Crystal & Space group & Functional & Result \\
\hline
orthorhombic VNiAl & Cmcm & DFT-r2SCAN & volume of the conventional unit cell (Z = 4) 149.4 Å³; volume per atom 12.45 Å³ \\
cubic AlN & F$\bar{4}$3m & DFT-r2SCAN & volume of the conventional unit cell 83.44 Å³; number of formula units Z 4 \\
CuCN2 & Cmcm & DFT-PBEsol & cell volume (16 atoms) 171.7 Å³; volume per atom 10.73 Å³ \\
hexagonal ScMn$_6$Sn$_6$ & P6/mmm & DFT-r2SCAN & conventional cell volume (13 atoms) 244.1 Å³ \\
cubic PbHfO$_3$ & Pm$\bar{3}$m & SCAN & volume of the unit cell (Z = 1) 69.20 Å³ \\
rhombohedral LiCa$_3$SbO$_6$ & R$\bar{3}$c & DFT-r2SCAN & unit cell volume (hexagonal axes) 826.3 Å³; number of formula units Z 6; volume per atom 12.52 Å³ \\
tetragonal HfVC & P4/nmm & DFT-r2SCAN & volume of the conventional unit cell 79.98 Å³; number of formula units Z 2; volume per atom 13.33 Å³ \\
orthorhombic Ba$_4$Cu$_2$Sc$_2$O$_9$ & Fmmm & DFT-r2SCAN & unit cell volume (68 atoms) 1088 Å³ \\
trigonal Nb$_6$MoGe$_3$B$_8$ & P3m1 & DFT-r2SCAN & volume of the conventional unit cell (Z = 1) 210.6 Å³; volume per atom 11.70 Å³ \\
orthorhombic NiMnO$_3$ & Pnna & r2SCAN+U & cell volume 204.0 Å³; number of formula units Z 4; volume per atom 10.20 Å³ \\
rhombohedral KNa$_2$Au$_3$P$_2$ & R$\bar{3}$m & rev-vdW-DF2 & volume of the unit cell (hexagonal axes) 558.6 Å³; number of atoms in the cell 24; volume per atom 23.27 Å³ \\
monoclinic Sc$_4$Se$_3$S$_2$ & C2/m & r2SCAN+rVV10 & volume of the conventional unit cell (18 atoms) 376.0 Å³ \\
triclinic RbPu$_4$O$_{12}$ & P$\bar{1}$ & r2SCAN+U & cell volume V (17 atoms) 304.6 Å³ \\
cubic TlPbBr$_3$ & Pm$\bar{3}$m & DFT-PBEsol & volume of the conventional unit cell 197.4 Å³; number of atoms in the cell 5 \\
rhombohedral PdF$_3$ & R$\bar{3}$c & DFT-r2SCAN & unit-cell volume (hexagonal axes, Z = 6) 313.3 Å³; volume per atom 13.06 Å³ \\
orthorhombic WMn$_2$B$_4$ & Immm & DFT-PBE & unit-cell volume 119.6 Å³; number of atoms in the cell 14 \\
tetragonal YHg$_2$Al$_2$ & I4/mmm & DFT-HSE06 & unit cell volume 213.5 Å³; number of formula units Z 2 \\
marcasite FeTe$_2$ & Pnnm & DFT-PBEsol & cell volume (6 atoms) 122.2 Å³; volume per atom 20.37 Å³ \\
Sn3Si & I-42d & DFT-r2SCAN & volume of the conventional unit cell 495.4 Å³; number of formula units Z 4 \\
rhombohedral LaGaO3 & R-3c & DFT-r2SCAN & volume of the conventional unit cell (hexagonal axes) 354.9 Å³; number of atoms in the cell 30 \\
tetragonal Mg$_4$RhPt$_3$ & P4/mmm & DFT-r2SCAN & unit cell volume (Z = 1) 121.6 Å³; volume per atom 15.20 Å³ \\
tetragonal LiSr$_2$AsO & P4/mmm & WC & conventional cell volume 104.3 Å³; number of formula units Z 1 \\
orthorhombic CdMg$_3$Se$_4$ & Pmm2 & DFT-r2SCAN & volume of the unit cell 214.8 Å³; number of atoms in the cell 8; volume per atom 26.85 Å³ \\
tetragonal ScPb$_2$BiO$_6$ & P4/mmm & DFT-PBEsol & unit cell volume 141.7 Å³; number of formula units Z 1 \\
rhombohedral CoAl$_3$O$_6$ & R3 & r2SCAN+rVV10 & cell volume (hexagonal axes, 30 atoms) 253.8 Å³; volume per atom 8.460 Å³ \\
Cd3Sn3S4Se2 & C2/m & MACE-MPA-0+D3(BJ) (machine-learned potential) & unit-cell volume (Z = 2) 552.1 Å³ \\
cubic EuF$_2$ & Fm$\bar{3}$m & vdW-DF3-opt2 & unit cell volume 195.0 Å³; number of atoms in the cell 12; volume per atom 16.25 Å³ \\
orthorhombic TiNiSi & - & DFT-r2SCAN & cell volume (12 atoms) 155.5 Å³ \\
HfZrO4 & Pm & MACE-MPA-0 (machine-learned potential) & volume of the unit cell (6 atoms) 69.33 Å³ \\
orthorhombic ZnSnSbP & I2$_1$2$_1$2$_1$ & r2SCAN+rVV10 & unit cell volume (Z = 4) 423.2 Å³; volume per atom 26.45 Å³ \\
orthorhombic NbPt$_2$ & Immm & DFT-r2SCAN & unit-cell volume 94.92 Å³; number of formula units Z 2 \\
rhombohedral Hf$_2$VB$_6$ & R$\bar{3}$m & DFT-PBEsol & volume of the conventional unit cell (hexagonal axes) 246.5 Å³; number of atoms in the cell 27; volume per atom 9.129 Å³ \\